Crystal; Space group; Method; Result; experimental value
In4 Mg1 Y5; No. 123; r2SCAN; "volume-normalized absorption cross section of a small nanosphere in water (400–700 nm) 15 μm²/μm³; volume-normalized absorption cross section of a small nanosphere in water (700–1350 nm) 3.6 μm²/μm³"; -
BaZnPb; P63/mmc; r2SCAN; "number of electrons in occupied 6p states per Pb atom 4.2; normalized first moment of the occupied Pb 6p projected density of states about E_F -1.77 eV"; -
CdS (cadmium(II) sulfide); No. 154; GW (G0W0@r2SCAN); theoretical bandgap 1.83 eV; CdS (P63mc): band gap 2.42 eV (bulk)
RuAu2Zn5; I4/mmm; r2SCAN; "average QTAIM atomic volume of Ru 17.6 Å³; average QTAIM atomic volume of Au 19.2 Å³; average QTAIM atomic volume of Zn 12.2 Å³"; -
Fm-3m Pt (111) on a Pnma Cr3C (001) substrate; -; r2SCAN+rVV10; "ideal work of separation 5.75 J m⁻²; minimum distance across the interface d_min 2.36 Å; ΔΦ (film relative to the substrate) 1.39 eV"; -
Al2 Ga1 P3; No. 9; r2SCAN + SOC; undoped thermopower S at 900 K with relaxation time inversely proportional to the DOS -672 μV/K; -
Fe1 Sc2 Zn3; No. 166; r2SCAN; "J_s 0.23 T; electron spin polarisation at ε_F -12 %"; -
K2Hg(NO3)2; C2/m; HSE06; "theoretical minimum direct band gap 4.31 eV; theoretical E_g^SOC 4.05 eV; theoretical SOC-corrected minimum direct gap 4.30 eV"; -
F9 Ni1 Sn3; No. 9; r2SCAN+U; calculated density 4.58 g cm⁻³; -
Pd2 Sc7 Te2; No. 44; revTPSS; "calculated density 5.34 g cm⁻³; DOS at the Fermi level 0.96 per eV per atom"; -
Sc2Ti4O9; Cc; r2SCAN+U; "√⟨u_a²⟩ of Sc at 298 K 0.065 Å; square root of the b-axis mean-square displacement of Sc at 298 K 0.065 Å; rms displacement of Sc along c at 298 K 0.065 Å; √⟨u_a²⟩ of Ti at 298 K 0.063 Å; square root of the b-axis mean-square displacement of Ti at 298 K 0.063 Å; rms displacement of Ti along c at 298 K 0.065 Å"; -
Ba3Cu2AgO6; C2/m; AM05; density of states within about 0.4 eV of the Fermi energy 0.332 states/eV per atom; -